With DFT (r2SCAN), we obtain for orthorhombic La$_2$CuTiSe$_5$ (Cmc2$_1$, #36) an E above hull of 16 meV per atom, a cohesive energy per atom of 4.95 eV atom⁻¹ and a crystal density of 6.17 g/cm^3.
Calculations on delafossite KCeS$_2$ with r²SCAN+rVV10 and HSE06 yield an electronic contribution to the dielectric constant of 4.32, an ionic dielectric constant ε$_{ion}$ of 6.50, an index of refraction of 2.08, a double refraction of 0.252, a below-gap reflectance of 0.123 and an electronic part of the polarisability (α$_{el}$) of 14.0 Å³ per formula unit.